Simulation summary

crystal	symmetry	case	functional	remark	result	experimental value
Fe-Co-Al compound FeCoAl2	P4/mmm	-	r²SCAN	-	site magnetic moment (max.) 1.74 Bohr magnetons; magnetisation μ0M 0.21 T; Fermi-level spin polarization magnitude 56 %	-
YOBr	R-3m	on the lattice of YOCl	HSE06+D3	-	computed bandgap energy 4.95 eV	-
GaV4S8	F-43m	-	r²SCAN	-	bulk modulus divided by modulus of rigidity 1.61; longitudinal sound velocity vL 6.21 km/s; transverse acoustic velocity 3.63 km/s; average sound speed v_avg 4.02 km/s; Debye temperature (ΘD) 460 K; minimum lattice thermal conductivity 1.1 W/(m·K)	-
silver indium telluride AgInTe2	I-42d	-	HSE	-	computed Eg^dir 0.99 eV	smallest direct gap 1.12 eV (300 K, absorption)
Ru3W/a-HfSiO4	-	-	r2SCAN with HSE06 band edges	a learned potential made the glass; doubtful	Schottky barrier Φp 4.232 eV	-
Pd6AuSb2	C2/m	-	r²SCAN	-	shortest Pd–Sb distance 2.70 Å; shortest Pd–Au distance 2.77 Å	-
Pt2Cu2Ge	R-3m	-	r²SCAN	-	ρλ along the worst axis 23.0 ×10⁻¹⁶ Ω m²	-
Hf2CN4	P-3m1	-	GGA-PBEsol	-	lowest Γ-point phonon frequency excluding acoustic modes (imaginary reported as negative) 114.6 cm⁻¹; orientationally averaged electronic relative permittivity εr,∞ 6.422; static refractive index n(0) averaged over directions 2.534; ne − no 0.384	-
MgZrCd	P4/nmm	-	r²SCAN	-	formation energy -0.12 eV per atom	-
PrBO3	Pnma	F incorporated on the O sublattice (F(O)), 4c site (0.1, 0.25, 0.57)	r2SCAN with HSE06 band edges	4f levels left out	E(+/-) - E_VBM 4.57 eV; E_CBM - E(+/-) 1.77 eV	-
calcium palladium gallium germanide Ca2Pd4Ga3Ge	P-4m2	-	r²SCAN	-	absorptive part of the interband relative permittivity at 3 eV 5.0; absorptive part of the interband relative permittivity at 5 eV 6.2	-
magnesium platinum gold oxide MgPtAu2O4	C2/m	temperature: 300, grain: 20	r²SCAN	-	c-axis lattice thermal conductivity at 300 K from the Boltzmann transport equation with r2SCAN 11.82 W/(m·K)	-
Ba3GaO	Pnma	-	r2SCAN+rVV10	-	shortest Ba–O distance 2.72 Å; shortest Ba–Ga distance 3.32 Å	-
Cu2IBr3	Pm	-	HSE	-	maximum absolute local magnetic moment on Cu (atomic-sphere integration) 0.56 Bohr magnetons; maximum absolute local magnetic moment on I (atomic-sphere integration) 0.17 Bohr magnetons; maximum absolute local magnetic moment on Br (atomic-sphere integration) 0.15 Bohr magnetons	-
Nb12AlSnSb2	Fm-3	-	r²SCAN	-	crystal density 8.55 g/cc; energy of cohesion 5.86 eV per atom; electronic density of states at the Fermi level N(EF) 1.287 per eV per atom	-
C15 TaV2	Fd-3m	-	PBEsol+DMFT	-	maximum long-time d-shell magnetic moment in the paramagnetic phase 0.234 Bohr magnetons; largest instantaneous d-electron local moment 1.871 Bohr magnetons; ratio of the quasiparticle effective mass to the band mass 1.166	-